formula	space group	functional	Fermi-level DOS including spin-orbit effects [per eV per atom]
Pd3SnTe	Pmc21	r2SCAN	0.45
tetragonal Rh4In3Sn intermetallic	I4/mmm	r2SCAN	0.32
MnFeNiSn	F-43m	r2SCAN	0.44
tetragonal CrPd2Pt5 intermetallic	I4/mmm	r2SCAN	1.26